{"formula": "rock-salt RbI", "case": "rubidium vacancy diffusion, charge state -1", "xc": "HSE06 hybrid DFT", "migration barrier (one hop, over the shortest distance, 5.23 Å) [eV]": 0.56}
{"formula": "4H-SiC", "case": "Ru_i diffusion, charge state +2", "xc": "CCSD(T) embedded in RPA+", "remark": "The region's orbitals weren't clearly set apart from the rest in both structures, so the two regions may not be alike; this method missed its lab check", "migration barrier (within the (0 0 1) plane) [eV]": 3.53}
{"formula": "rhombohedral YOF", "case": "Fe_i diffusion, charge state +1, unpaired electrons: 3", "xc": "RPA+ on r2SCAN's orbitals", "remark": "this method missed its lab check", "migration barrier (within the (0 0 1) plane) [eV]": 2.58}
{"formula": "GaSb", "sg": "F-43m", "case": "In migration by the interstitial mechanism, zinc-blende, charge +1", "xc": "HSE06 hybrid DFT", "migration barrier (in all three dimensions) [eV]": 1.49}
{"formula": "rutile GeO2", "case": "Li_i diffusion, charge state +1", "xc": "RPA+ on HSE06's orbitals", "remark": "In this method r2SCAN's two structures are level within 0.03 eV, so they probably aren't its own minimum and saddle, and its own barrier may be higher; this method missed its lab check", "migration barrier (along [0 0 1]) [eV]": 0.01}
{"formula": "zinc-blende GaP", "case": "C_i diffusion, charge state 0", "xc": "HSE06 hybrid DFT", "migration barrier (in all three dimensions) [eV]": 0.92}
{"formula": "HfZrO4", "sg": "Pc", "case": "Be migration by the interstitial mechanism, ordered ferroelectric, charge +2", "xc": "r2SCAN meta-GGA", "migration barrier (along [1 0 0]) [eV]": 0.94, "upper bound on the migration barrier (within the (0 1 0) plane) [eV]": 1.18, "upper bound on the migration barrier (in all three dimensions) [eV]": 2.75}
{"formula": "wurtzite ZnO", "case": "zinc-vacancy-assisted migration of zinc-site indium, charge state -1", "xc": "RPA+ on r2SCAN's orbitals", "remark": "this method missed its lab check", "migration barrier (within the (0 0 1) plane) [eV]": 1.27}
{"formula": "tetragonal YSi3", "sg": "I4/mmm", "case": "silicon vacancy diffusion, path: the easiest", "xc": "r2SCAN on a learned potential's paths", "migration barrier [eV]": 0.87}
{"formula": "rhombohedral LaAlO3", "case": "oxygen-vacancy-assisted migration of oxygen-site nitrogen, charge state +1", "xc": "CCSD(T) embedded in RPA+", "remark": "this method missed its lab check", "migration barrier (in all three dimensions) [eV]": 1.38}
{"formula": "ZnS", "sg": "F-43m", "case": "H migration by the interstitial mechanism, zinc-blende, charge +1", "xc": "HSE06 hybrid DFT", "migration barrier (in all three dimensions) [eV]": 0.64}
{"formula": "Y2O3", "sg": "Ia-3", "case": "Sb migration by the interstitial mechanism, bixbyite, charge +5", "xc": "HSE06 hybrid DFT", "remark": "r2SCAN's barrier changed by -0.42 eV from the smaller supercell to the larger, so it may not be converged in the cell's size; In r2SCAN a form with the displaced host atom further from the guest, or the host further rearranged, lies up to 0.3 eV below the lowest compact form", "migration barrier (in all three dimensions) [eV]": 1.88}
{"formula": "zinc-blende AlAs", "case": "H_i diffusion, charge state -1", "xc": "HSE06 hybrid DFT", "migration barrier (in all three dimensions) [eV]": 1.30}
{"formula": "cubic Ca6In2O", "sg": "Fm-3m", "case": "O_i diffusion, path: the easiest", "xc": "r2SCAN on a learned potential's paths", "migration barrier [eV]": 2.63}
{"formula": "zinc-blende BAs", "sg": "F-43m", "case": "boron-vacancy-assisted migration of boron-site hafnium, charge state -2", "xc": "r2SCAN meta-GGA", "remark": "In r2SCAN the search met a form with two or more host atoms on other elements' sites, 1.5 eV under the path's top; In r2SCAN, at the lowest form, the triplet lies only +0.37 eV from the closed shell before it relaxes, and it has a path only in the smaller cell", "migration barrier (in all three dimensions) [eV]": 3.19}
{"formula": "orthorhombic YF3", "sg": "Pnma", "case": "O_i diffusion, charge state 0", "xc": "HSE06 hybrid DFT", "migration barrier (in all three dimensions) [eV]": 0.74}